Computed values

At the r2SCAN+U level, Mn<sub>3</sub>TiO<sub>6</sub> (P1) shows an average Bader volume of Mn of 9.0 Å3, an average Bader volume of Ti of 6.8 Å3 and an average Bader volume of O of 12.6 Å3.
According to DFT-LDA, WMo<sub>2</sub>Se<sub>4</sub>Te<sub>2</sub> (P3m1) has a theoretical band gap of 0.56 eV.
According to rSCAN, Au<sub>6</sub>InSn (Cmmm) (under +2.25% shear between [100] and [010]) has a power reflection coefficient at 589 nm of 73.95 %, a real refractive index (589 nm) of 1.720, an imaginary refractive index (589 nm) of 4.360, a real refractive index (193 nm) of 1.185 and an imaginary refractive index (193 nm) of 1.755.
According to r2SCAN+rVV10 with HSE06 band edges, cubic Si(100) covered by cubic ZnGa<sub>2</sub>O<sub>4</sub>(100) has a ΔE<sub>v</sub> (ZnGa<sub>2</sub>O<sub>4</sub> relative to Si) of -3.35 eV and a ΔE<sub>c</sub> (ZnGa<sub>2</sub>O<sub>4</sub> relative to Si) of -0.05 eV.
According to DFT (r2SCAN), Sr<sub>6</sub>CdHf(BO<sub>3</sub>)<sub>6</sub> (R-3) has a Sr RMS displacement per axis at 0 K of 0.042 Å, a Cd RMS displacement per axis at 0 K of 0.038 Å, a Hf RMS displacement per axis at 0 K of 0.029 Å, a B RMS displacement per axis at 0 K of 0.053 Å and an O RMS displacement per axis at 0 K of 0.060 Å.
At the DFT (r2SCAN) level, Ba<sub>8</sub>RhPd<sub>2</sub>Pt (Cmmm) shows an imaginary dielectric function ε<sub>2</sub> (interband only) at 0.5 eV of 23, an imaginary dielectric function ε<sub>2</sub> (interband only) at 0.75 eV of 24, an imaginary dielectric function ε<sub>2</sub> (interband only) at 1 eV of 21, an imaginary dielectric function ε<sub>2</sub> (interband only) at 1.25 eV of 20, an imaginary dielectric function ε<sub>2</sub> (interband only) at 1.5 eV of 18 and an imaginary dielectric function ε<sub>2</sub> (interband only) at 2 eV of 8.0.
According to DFT (r2SCAN), La2ScIn2 (Immm) has a μ<sub>0M</sub> of 0.11 T and a spin polarization ratio at the Fermi level of 19 %.
According to r2SCAN+U+rVV10, Sn2VF8 (C2/m) has a local magnetic moment on V of 0.77 μ_B.